Calculated properties

[r2SCAN meta-GGA] Au2Sn3 in C2/m: resistivity times mean free path along worst axis = 27.1 ×10⁻¹⁶ Ω m²